Calculations on FeMoF5 (C2/c, No. 15) with hybrid DFT (HSE06) yield a calculated least direct gap of 3.81 eV. Calculations on MgCoGaO4 (P4122, No. 91) with hybrid DFT (HSE06) yield a calculated least direct gap of 4.13 eV and a calculated band gap with spin-orbit coupling of 4.08 eV.